Calculated properties

compound, space group, functional, result
Ga2InOs, "P4_2/mnm, No. 136", DFT-r2SCAN, unit cell volume 306.7 Å³; number of atoms in the cell 16; volume per atom 19.17 Å³
SrRbCsSe2O8, "R3m, No. 160", DFT-PBEsol, "cell volume V (hexagonal axes, Z = 3) 659.3 Å³; volume per atom 16.91 Å³"
Pt3Si2, "Cmcm, No. 63", PET-OMat-S (machine-learned potential), unit-cell volume (Z = 4) 304.6 Å³; volume per atom 15.23 Å³
Zn2HgSeTe2, "Imm2, No. 44", BEEF-vdW, unit cell volume (12 atoms) 367.4 Å³
HfZr3Mn4Rh4Ge4, P-43m, DFT-PBEsol, unit cell volume (16 atoms) 228.9 Å³
Sc5Al2N7, R-3m, PET-OMat-S (machine-learned potential), conventional cell volume (hexagonal axes) 447.3 Å³; number of atoms in the cell 42
Pb2Hf2B, "P-3m1, No. 164", DFT-r2SCAN, unit-cell volume (Z = 1) 114.8 Å³
Nb2TiSi6, "C222, No. 21", DFT-r2SCAN, cell volume V 258.7 Å³; number of atoms in the cell 18
Al2GaB2Sb5, "R3m, No. 160", r2SCAN+D3(BJ), unit cell volume (hexagonal axes) 732.2 Å³; number of formula units Z 3; volume per atom 24.41 Å³
Al8CuAg3, "C222, No. 21", RPBE, unit cell volume 424.0 Å³; number of atoms in the cell 24
Cu5Co2, "Immm, No. 71", EAM (force field), unit cell volume (14 atoms) 162.7 Å³
SnCeLiBr6, "P-31c, No. 163", r2SCAN+U, unit-cell volume 585.0 Å³; number of atoms in the cell 18
LiI (lithium iodide), "Fm-3m, No. 225", DFT-PBE, cell volume V 218.0 Å³; number of formula units Z 4
CuRh2Mo, "P4/mmm, No. 123", DFT-r2SCAN, unit-cell volume (4 atoms) 54.52 Å³
Co2Al2Si, P-3m1, DFT-PBEsol, cell volume 63.22 Å³; number of atoms in the cell 5
BiCsS2, "P2_1/m, No. 11", r2SCAN+rVV10, volume of the conventional unit cell 488.8 Å³; number of atoms in the cell 16
α-tin(II) oxide, "P4/nmm, No. 129", PBE+D3(BJ), volume of the conventional unit cell 69.94 Å³; number of formula units Z 2
Cr5B4, "P-4m2, No. 115", DFT-r2SCAN, cell volume 78.48 Å³; number of formula units Z 1; volume per atom 8.720 Å³
ScCo7Ga16, I4/mmm, DFT-r2SCAN, unit cell volume (Z = 2) 750.2 Å³
CdZn3Mg2O6, "Cm, No. 8", DFT-PBE, unit-cell volume 312.7 Å³; number of atoms in the cell 24; volume per atom 13.03 Å³
PbAu2Ca2, "P4/mbm, No. 127", DFT (LDA), volume of the unit cell 234.7 Å³; number of atoms in the cell 10; volume per atom 23.47 Å³
DyMn4Ge8, I4/mmm, DFT-PBE, unit cell volume 412.4 Å³; number of atoms in the cell 26; volume per atom 15.86 Å³
CrMoPt2Ni12, Cmmm, MACE-MPA-0 (machine-learned potential), volume of the unit cell 382.6 Å³; number of atoms in the cell 32
Heusler-type trimanganese silicide, -, MS2, unit cell volume (16 atoms) 173.4 Å³
Al6AsSb5, Pmm2, PET-MAD-S 1.6 (machine-learned potential), cell volume V 340.4 Å³; number of formula units Z 1
WTiN, "P3m1, No. 156", rVV10, unit-cell volume (3 atoms) 37.38 Å³
rock salt germanium(II) telluride, -, rev-vdW-DF2, cell volume V (Z = 4) 214.7 Å³
Rh2K2Se3S, "Cm, No. 8", DFT-PBEsol, volume of the conventional unit cell 349.4 Å³; number of atoms in the cell 16; volume per atom 21.84 Å³
CaSnO3, P4mm, DFT (LDA), cell volume (5 atoms) 64.56 Å³
Zn4AuLa, "Cmcm, No. 63", DFT-r2SCAN, volume of the conventional unit cell (24 atoms) 460.8 Å³; volume per atom 19.20 Å³
Yb2La2Te5, "Pnma, No. 62", r2SCAN+rVV10, cell volume V (Z = 4) 1209 Å³
GaInMn3As4, "P3m1, No. 156", r2SCAN+rVV10, conventional cell volume 1404 Å³; number of formula units Z 8